Computed values

r2SCAN + SOC predicts that free carriers (electrons) in ordered Cd0.2Zn0.8Te (P3m1) has a highest power factor over relaxation time (with a coefficient of at least 100 microvolt per K, 300 K) of 1.3 ×10¹⁰ W/(m K² s) and a highest power factor over relaxation time (with a coefficient of at least 100 microvolt per K, 600 K) of 4.9 ×10¹⁰ W/(m K² s).
r2SCAN + SOC gives holes in Ba3MoO6 (C2/m) a highest power factor over relaxation time (with a coefficient of at least 100 microvolt per K, 300 K) of 5.7 ×10¹⁰ W/(m K² s).
HSE06 + SOC gives electrons in AuInSe2 (I-42m) a highest power factor over relaxation time (with a coefficient of at least 100 microvolt per K, 300 K) of 2.4 ×10¹⁰ W/(m K² s) and a highest power factor over relaxation time (with a coefficient of at least 100 microvolt per K, 600 K) of 18 ×10¹⁰ W/(m K² s).
r2SCAN + SOC predicts that electrons in Ba2LaAg5Se6 (C2/m) has a highest power factor over relaxation time (300 K) of 5.3 ×10¹⁰ W/(m K² s), a highest power factor over relaxation time (600 K) of 11 ×10¹⁰ W/(m K² s) and a highest power factor over relaxation time (900 K) of 17 ×10¹⁰ W/(m K² s).
HSE06 + SOC gives free carriers (electrons) in In2Te2S (Imm2) a highest power factor over relaxation time (with a coefficient of at least 100 microvolt per K, 300 K) of 1.6 ×10¹⁰ W/(m K² s) and a highest power factor over relaxation time (with a coefficient of at least 100 microvolt per K, 600 K) of 35 ×10¹⁰ W/(m K² s).
HSE06 + SOC gives holes in Nb3TeI7 (P3m1) a highest power factor over relaxation time (with a coefficient of at least 100 microvolt per K, 300 K) of 6.2 ×10¹⁰ W/(m K² s).
r2SCAN + SOC predicts that holes in hexagonal tungstic oxide (P6/mmm) (remark: The undoped crystal's own electrons and holes change the coefficient by 10 μV/K or more up to 10¹⁸ per cm³ at 600 K and up to 10¹⁹ at 900 K, and the second set's often at heavier doping and lower temperature too. Those values, of which some even have their sign reversed, hang on the gap, and on giving electrons and holes the same relaxation time. r2SCAN usually makes a gap too narrow. HSE06 gives these bands a gap of 1.68 eV) has a highest power factor over relaxation time (300 K) of 25 ×10¹⁰ W/(m K² s), a highest power factor over relaxation time (600 K) of 49 ×10¹⁰ W/(m K² s) and a highest power factor over relaxation time (900 K) of 67 ×10¹⁰ W/(m K² s).
r2SCAN + SOC gives holes in potassium diuranate (P2_1/c) a highest power factor over relaxation time (300 K) of 6.4 ×10¹⁰ W/(m K² s), a highest power factor over relaxation time (600 K) of 13 ×10¹⁰ W/(m K² s) and a highest power factor over relaxation time (900 K) of 16 ×10¹⁰ W/(m K² s).
HSE06 + SOC predicts that holes in Ca3GaAs3 (Pnma) has a highest power factor over relaxation time (300 K) of 3.8 ×10¹⁰ W/(m K² s), a highest power factor over relaxation time (600 K) of 10 ×10¹⁰ W/(m K² s) and a highest power factor over relaxation time (900 K) of 16 ×10¹⁰ W/(m K² s).
HSE06 + SOC predicts that free carriers (electrons) in aluminum orthovanadate (C2/m) has a highest power factor over relaxation time (300 K) of 41 ×10¹⁰ W/(m K² s), a highest power factor over relaxation time (600 K) of 56 ×10¹⁰ W/(m K² s) and a highest power factor over relaxation time (900 K) of 58 ×10¹⁰ W/(m K² s).
HSE06 + SOC predicts that holes in SrTe3O8 (P4_2/m) has a highest power factor over relaxation time (300 K) of 19 ×10¹⁰ W/(m K² s), a highest power factor over relaxation time (600 K) of 33 ×10¹⁰ W/(m K² s) and a highest power factor over relaxation time (900 K) of 43 ×10¹⁰ W/(m K² s).
r2SCAN + SOC gives holes in Ba8In8O19 (Cm) (remark: The holes are so heavy that they may hop rather than move in bands, which the calculation assumes) a highest power factor over relaxation time (300 K) of 3.5 ×10¹⁰ W/(m K² s), a highest power factor over relaxation time (600 K) of 5.5 ×10¹⁰ W/(m K² s) and a highest power factor over relaxation time (900 K) of 10 ×10¹⁰ W/(m K² s).
HSE06 + SOC gives holes in AgAlSe2 (P-4m2) a highest power factor over relaxation time (300 K) of 26 ×10¹⁰ W/(m K² s), a highest power factor over relaxation time (600 K) of 57 ×10¹⁰ W/(m K² s) and a highest power factor over relaxation time (900 K) of 77 ×10¹⁰ W/(m K² s).
r2SCAN + SOC predicts that electrons in SrAl2Si2O8 (C2/c) has a highest power factor over relaxation time (300 K) of 2.9 ×10¹⁰ W/(m K² s), a highest power factor over relaxation time (600 K) of 7.9 ×10¹⁰ W/(m K² s) and a highest power factor over relaxation time (900 K) of 15 ×10¹⁰ W/(m K² s).
r2SCAN + SOC predicts that free carriers (electrons) in Sr3ZnPtO6 (R-3c) (remark: The electrons are so heavy that they may hop rather than move in bands, which the calculation assumes) has a highest power factor over relaxation time (300 K) of 15 ×10¹⁰ W/(m K² s), a highest power factor over relaxation time (600 K) of 19 ×10¹⁰ W/(m K² s) and a highest power factor over relaxation time (900 K) of 18 ×10¹⁰ W/(m K² s).
r2SCAN + SOC gives holes in SrGa2P2 (R-3m) (remark: The undoped crystal's own electrons and holes change the coefficient by 10 μV/K or more up to 10¹⁸ per cm³ at 600 K and up to 10¹⁹ at 900 K, and the second set's often at heavier doping and lower temperature too. Those values hang on the gap, and on giving electrons and holes the same relaxation time. r2SCAN usually makes a gap too narrow. HSE06 gives these bands a gap of 0.56 eV) a highest power factor over relaxation time (300 K) of 2.2 ×10¹⁰ W/(m K² s), a highest power factor over relaxation time (600 K) of 6.0 ×10¹⁰ W/(m K² s) and a highest power factor over relaxation time (900 K) of 11 ×10¹⁰ W/(m K² s).
r2SCAN + SOC gives free carriers (electrons) in ZnHfN2 (I-42d) a highest power factor over relaxation time (with a coefficient of at least 100 microvolt per K, 600 K) of 9.9 ×10¹⁰ W/(m K² s) and a highest power factor over relaxation time (with a coefficient of at least 100 microvolt per K, 900 K) of 23 ×10¹⁰ W/(m K² s).
r2SCAN + SOC predicts that free carriers (electrons) in X1-lanthanum monosilicate has a highest power factor over relaxation time (300 K) of 10 ×10¹⁰ W/(m K² s), a highest power factor over relaxation time (600 K) of 14 ×10¹⁰ W/(m K² s) and a highest power factor over relaxation time (900 K) of 14 ×10¹⁰ W/(m K² s).
r2SCAN + SOC gives free carriers (electrons) in osmium digermanide (C2/m) (remark: The undoped crystal's own electrons and holes change the coefficient by 10 μV/K or more up to 10²⁰ per cm³ at 300 K, up to 10²⁰ at 600 K and up to 10²¹ at 900 K, and the second set's often at heavier doping and lower temperature too. Those values, of which some even have their sign reversed, hang on the overlap, and on giving electrons and holes the same relaxation time. HSE06 gives these bands a gap of 0.22 eV) a highest power factor over relaxation time (300 K) of 7.6 ×10¹⁰ W/(m K² s), a highest power factor over relaxation time (600 K) of 24 ×10¹⁰ W/(m K² s) and a highest power factor over relaxation time (900 K) of 30 ×10¹⁰ W/(m K² s).
r2SCAN + SOC gives holes in Ba3Ag2Te4 (C2/m) a highest power factor over relaxation time (with a coefficient of at least 100 microvolt per K, 300 K) of 6.5 ×10¹⁰ W/(m K² s).
HSE06 + SOC predicts that electrons in Ba5P4 (Cmce) has a highest power factor over relaxation time (300 K) of 20 ×10¹⁰ W/(m K² s), a highest power factor over relaxation time (600 K) of 25 ×10¹⁰ W/(m K² s) and a highest power factor over relaxation time (900 K) of 26 ×10¹⁰ W/(m K² s).
r2SCAN + SOC predicts that holes in Sc2SeS2 (Immm) has a highest power factor over relaxation time (300 K) of 11 ×10¹⁰ W/(m K² s), a highest power factor over relaxation time (600 K) of 33 ×10¹⁰ W/(m K² s) and a highest power factor over relaxation time (900 K) of 53 ×10¹⁰ W/(m K² s).
HSE06 + SOC predicts that free carriers (electrons) in Cu2HgSiSe3S (Cm) has a highest power factor over relaxation time (with a coefficient of at least 100 microvolt per K, 300 K) of 1.5 ×10¹⁰ W/(m K² s) and a highest power factor over relaxation time (with a coefficient of at least 100 microvolt per K, 600 K) of 4.3 ×10¹⁰ W/(m K² s).
r2SCAN + SOC gives free carriers (electrons) in neodymium oxytelluride (I4/mmm) a highest power factor over relaxation time (300 K) of 16 ×10¹⁰ W/(m K² s), a highest power factor over relaxation time (600 K) of 30 ×10¹⁰ W/(m K² s) and a highest power factor over relaxation time (900 K) of 44 ×10¹⁰ W/(m K² s).
r2SCAN + SOC gives free carriers (electrons) in Sr3CaTi4O12 (C2) a highest power factor over relaxation time (300 K) of 28 ×10¹⁰ W/(m K² s), a highest power factor over relaxation time (600 K) of 66 ×10¹⁰ W/(m K² s) and a highest power factor over relaxation time (900 K) of 92 ×10¹⁰ W/(m K² s).
HSE06 + SOC predicts that holes in Ag6Te2Se (C2/m) has a highest power factor over relaxation time (300 K) of 4.8 ×10¹⁰ W/(m K² s), a highest power factor over relaxation time (600 K) of 16 ×10¹⁰ W/(m K² s) and a highest power factor over relaxation time (900 K) of 35 ×10¹⁰ W/(m K² s).
r2SCAN + SOC gives holes in chalcopyrite Ga0.5Al0.5As a highest power factor over relaxation time (with a coefficient of at least 100 microvolt per K, 300 K) of 7.4 ×10¹⁰ W/(m K² s) and a highest power factor over relaxation time (with a coefficient of at least 100 microvolt per K, 600 K) of 33 ×10¹⁰ W/(m K² s).
r2SCAN + SOC gives free carriers (electrons) in BiGaO2S (P4mm) a highest power factor over relaxation time (300 K) of 2.5 ×10¹⁰ W/(m K² s), a highest power factor over relaxation time (600 K) of 7.9 ×10¹⁰ W/(m K² s) and a highest power factor over relaxation time (900 K) of 15 ×10¹⁰ W/(m K² s).
HSE06 + SOC gives free carriers (electrons) in rocksalt titanium monocarbide a highest power factor over relaxation time (300 K) of 0.37 ×10¹⁰ W/(m K² s), a highest power factor over relaxation time (600 K) of 1.6 ×10¹⁰ W/(m K² s) and a highest power factor over relaxation time (900 K) of 4.0 ×10¹⁰ W/(m K² s).
HSE06 + SOC predicts that holes in beta-tungsten diphosphide has a highest power factor over relaxation time (300 K) of 0.078 ×10¹⁰ W/(m K² s), a highest power factor over relaxation time (600 K) of 0.38 ×10¹⁰ W/(m K² s) and a highest power factor over relaxation time (900 K) of 1.1 ×10¹⁰ W/(m K² s).
HSE06 + SOC predicts that electrons in Y3AuO6 (P-1) has a highest power factor over relaxation time (300 K) of 9.5 ×10¹⁰ W/(m K² s), a highest power factor over relaxation time (600 K) of 17 ×10¹⁰ W/(m K² s) and a highest power factor over relaxation time (900 K) of 22 ×10¹⁰ W/(m K² s).
HSE06 + SOC gives holes in magnesium chloroaluminate (C2/c) (remark: The holes are so heavy that they may hop rather than move in bands, which the calculation assumes) a highest power factor over relaxation time (300 K) of 6.0 ×10¹⁰ W/(m K² s), a highest power factor over relaxation time (600 K) of 6.0 ×10¹⁰ W/(m K² s) and a highest power factor over relaxation time (900 K) of 5.5 ×10¹⁰ W/(m K² s).